Simulation summary

DFT (LDA) run on hexagonal Hf2ScTlN2 (P6_3/mmc), (20-23) surface finished: surface energy = 1.88 J/m²
DFT (LDA) run on tetragonal ZnCdMg2O4 (I-42m), (1 0 0) surface, 7.1 Å film (remark: doubtful: it includes the strain energy of another functional's geometry) finished: surface energy = 2.61 J/m²
r2SCAN+rVV10 run on tetragonal PbBa3O5 (P4/ncc), (1 0 0) surface finished: surface energy = 0.76 J/m²
DFT (r2SCAN) run on tetragonal Ga4HgRh5 (P4/mmm), (1 1 0) surface finished: surface energy = 1.49 J/m²
DFT-PBEsol run on rhombohedral Rh3Mg2Sb (R-3m), (02-21) surface finished: surface energy = 1.36 J/m²
DFT (r2SCAN) run on Ag3SbS4 (Pmn21), (120) surface finished: surface energy = 0.17 J/m²
DFT (r2SCAN) run on cubic Cr4InAgSe8 (F-43m), (1 0 0) surface finished: surface energy = 0.52 J/m²
r2SCAN+rVV10 run on orthorhombic Cd4SeS3 (Pmn2_1), (2 1 0) surface finished: surface energy = 0.50 J/m²
r2SCAN+rVV10 run on trigonal PtP2O6F2 (P-3), (10-13) surface, outermost layer F, subsurface half a plane of O, P (out of PtP2), half a plane of O, F, O, half a plane of O, PtP (out of PtP2), half a plane of O, F, O, O and 2 O finished: surface energy = 0.37 J/m²
r2SCAN+rVV10 run on CuN3 (I41/amd), (110) surface finished: surface energy = 0.21 J/m²
HSE03 run on monoclinic Ag5Te2Se (C2/c), (0 1 0) surface, 13.4 Å film (remark: doubtful: it includes the strain energy of another functional's geometry) finished: surface energy = 0.20 J/m²
DFT-PBEsol run on rhombohedral Hf2B2N (R-3m), (01-15) surface finished: surface energy = 2.23 J/m²
DFT (r2SCAN) run on trigonal Al11Ni12Si (P-3m1), (10-10) surface, no spin finished: surface energy = 2.01 J/m²
r2SCAN+rVV10 run on orthorhombic InZnAgSe3 (C222_1), (2 0 1) surface (remark: perhaps lowered by a distortion) finished: surface energy = 0.52 J/m²
DFT (r2SCAN) run on hexagonal SnCu2Sr (P6_3/mmc), (11-20) surface, 8.8 Å film finished: surface energy = 0.90 J/m²
PET-OMAD-S (machine-learned potential) run on orthorhombic BaCaCdAsBi (Cmc2_1), (1 0 0) surface, 4.6 Å film finished: surface energy = 0.57 J/m²
WC run on tetragonal MoNb2 (I4/mmm), (0 0 1) surface, 14.6 Å film (remark: doubtful: it includes the strain energy of another functional's geometry) finished: surface energy = 2.81 J/m²
DFT (r2SCAN) run on TlSbP2S6 (P21), (10-2) surface finished: surface energy = 0.14 J/m²
DFT (r2SCAN) run on hexagonal Ca3C3Se (P-6m2), (20-23) surface (remark: may be polar) finished: surface energy = 0.90 J/m²
DFT (r2SCAN) run on monoclinic Tl3Pd5 (C2/c), (3 0 -1) surface finished: surface energy = 0.95 J/m²
r2SCAN+rVV10 run on tetragonal NaBrF4 (I4/mcm), (1 1 2) surface finished: surface energy = 0.30 J/m²
DFT (r2SCAN) run on tetragonal In2Y4O (I4/mmm), (0 0 1) surface, outermost layer Y, subsurface In finished: surface energy = 0.75 J/m²
r2SCAN+U run on tetragonal MoMnSr2O6 (I4/m), (1 0 1) surface, outermost layer half a plane of Mn, subsurface O finished: surface energy = 1.10 J/m²
r2SCAN+rVV10 run on hexagonal MgCa2Te3 (P6_3/mmc), (10-10) surface finished: surface energy = 0.61 J/m²